DFT results

We ran r2SCAN+rVV10 shifted to the HSE06 gap on Pb3Po2Br2 (C2/m, monoclinic) and found that its principal index of refraction at λ = 589 nm with vibration direction 26° from c is 3.51, its RI at 589 nm (along b) is 5.57 and its refractive index at 589 nm in a direction 15° from the a axis is 5.51. We ran r2SCAN+U shifted to the HSE06 gap on FeTiMoO6 (P42nm, tetragonal) and found that its real part of the refractive index at 589 nm with the electric field perpendicular to c is 3.25 and its n (E ∥ c, λ = 589 nm) is 2.47. When RbY(SeO3)Cl2 (P-1) is calculated with r2SCAN shifted to the HSE06 gap, the principal index of refraction at λ = 589 nm with vibration direction 44° from c is 1.65, the principal refractive index at 589 nm (44° from b) is 1.66 and the refractive index at 589 nm in a direction 18° from the a axis is 1.71. We ran r2SCAN+rVV10 shifted to the HSE06 gap on C7H8KNO3 (P21/c, monoclinic) and found that its principal index of refraction at λ = 589 nm with vibration direction 25° from c is 1.68, its RI at 589 nm (along b) is 1.74 and its refractive index at 589 nm in a direction 18° from the a axis is 1.88.